Simulation summary

- Nb8Rh23Zn (P4/mmm): r²SCAN total magnetic moment 0.00 μB per formula unit
- RbCdMnBr5 (C2/c): r2SCAN+U+rVV10 total magnetic moment 0.00 μB per formula unit
- CuSiO3 (Pmma): r²SCAN total magnetic moment 0.00 μB per formula unit
- CoMnO(AsO4) (C2/c): r2SCAN+U total magnetic moment 0.00 μB per formula unit
- ZrOsAs (P-62m): r²SCAN total magnetic moment 0.00 μB per formula unit
- Cs2HfWB2O9 (C2221): r²SCAN total magnetic moment 0.00 μB per formula unit
- TiVO4 (P-421m): LDA (remark: other calculations of this phase find no net moment) total magnetic moment 1.01 μB per formula unit
- Ca2PbZrO6 (R3): r²SCAN total magnetic moment 0.00 μB per formula unit
- AgCuRuF6 (P42nm): r²SCAN total magnetic moment 0.00 μB per formula unit
- cesium calcium manganese fluoride (Cs4CaMn3F12) (Im-3m): r2SCAN+U total magnetic moment 0.00 μB per formula unit
- FeGa2Al6 (P-62m): HISS (remark: other calculations of this phase find no net moment) total magnetic moment 0.58 μB per formula unit
- rubidium indium phosphide (Rb3In2P3) (P-62m): r2SCAN+rVV10 total magnetic moment 0.00 μB per formula unit
- FeLiOS (P4/nmm): GGA-PBEsol (remark: not the ground state) total magnetic moment 4.26 μB per formula unit
- intermetallic ScNbFe4 (P-6m2): revPBE (remark: another spin order may be lower) total magnetic moment 5.91 μB per formula unit
- VMoSe3Te (P3m1): LDA total magnetic moment 0.61 μB per formula unit
- Mg2VN3 (Cc): GGA-PBEsol total magnetic moment 0.00 μB per formula unit